Computed values

- Au2ZrGa (I4/mmm, No. 139): r²SCAN interband ε2 (0.5 eV) 30, interband ε2 (0.75 eV) 35, interband ε2 (1 eV) 38, interband ε2 (1.25 eV) 35, interband ε2 (1.5 eV) 31, interband ε2 (2 eV) 23
- CaRh2Ga2B (P4/mmm): r²SCAN interband ε2 (3 eV) 11, interband ε2 (5 eV) 7.0
- Nb7B4C4 (Immm, No. 71): r²SCAN interband ε2 (0.5 eV) 44, interband ε2 (0.75 eV) 33, interband ε2 (1 eV) 30, interband ε2 (1.25 eV) 27, interband ε2 (1.5 eV) 26, interband ε2 (2 eV) 33
- SrMgAu2Al (I-4m2, No. 119): r²SCAN interband ε2 (3 eV) 6.2, interband ε2 (5 eV) 4.6
- Ni3Zn2In (P4/mmm): r²SCAN interband ε2 (0.5 eV) 33, interband ε2 (0.75 eV) 15, interband ε2 (1 eV) 15, interband ε2 (1.25 eV) 20, interband ε2 (1.5 eV) 18, interband ε2 (2 eV) 10
- UFe4Al8 (I4/mmm, No. 139): r²SCAN interband ε2 (0.5 eV) 51, interband ε2 (0.75 eV) 42, interband ε2 (1 eV) 40, interband ε2 (1.25 eV) 38, interband ε2 (1.5 eV) 34, interband ε2 (2 eV) 23
- Sc2MgRh3 (P4/mmm): r²SCAN interband ε2 (3 eV) 7.6, interband ε2 (5 eV) 13
- Ca8Au2Bi (C2/m, No. 12): r²SCAN interband ε2 (0.5 eV) 52, interband ε2 (0.75 eV) 40, interband ε2 (1 eV) 29, interband ε2 (1.25 eV) 25, interband ε2 (1.5 eV) 19, interband ε2 (2 eV) 10
- Nb10Sn7 (P-31m): r²SCAN interband ε2 (3 eV) 15, interband ε2 (5 eV) 11
- ZrVMo (Imma, No. 74): r²SCAN interband ε2 (3 eV) 21, interband ε2 (5 eV) 12
- ScIrAl (Pnma, No. 62): r²SCAN interband ε2 (0.5 eV) 59, interband ε2 (0.75 eV) 47, interband ε2 (1 eV) 39, interband ε2 (1.25 eV) 32, interband ε2 (1.5 eV) 24, interband ε2 (2 eV) 16